Calculated properties

DFT (r2SCAN) predicts that IrPdCuGa (F-43m) has an energy above the convex hull of 34 meV atom⁻¹, a cohesive energy of 4.82 eV atom⁻¹, a DOS(E_F) of 0.33 per eV per atom, an unenhanced Sommerfeld coefficient γ of 3.12 mJ/(mol K²), a crystallographic density D_x of 13.32 g/cm³ and a formation energy E_f calculated with spin–orbit coupling (SOC) of -0.324 eV atom⁻¹. DFT (r2SCAN) predicts that MoRh2O6 (No. 162) has an energy above the convex hull of 46 meV atom⁻¹, a cohesive energy of 5.11 eV atom⁻¹, a DOS(E_F) of 0.06 per eV per atom, an unenhanced Sommerfeld coefficient γ of 1.26 mJ/(mol K²) and a crystallographic density D_x of 7.08 g/cm³. DFT (r2SCAN) predicts that ZnCuRu (No. 129) has an energy above the convex hull of 25 meV atom⁻¹, a cohesive energy of 3.96 eV atom⁻¹, a DOS(E_F) of 0.50 per eV per atom, an unenhanced Sommerfeld coefficient γ of 3.57 mJ/(mol K²) and a crystallographic density D_x of 9.91 g/cm³. DFT (r2SCAN) gives Pd2Rh3 (No. 166) an energy above the convex hull of 30 meV atom⁻¹, a cohesive energy of 4.87 eV atom⁻¹, a DOS(E_F) of 1.31 per eV per atom, an unenhanced Sommerfeld coefficient γ of 15.45 mJ/(mol K²) and a crystallographic density D_x of 12.21 g/cm³.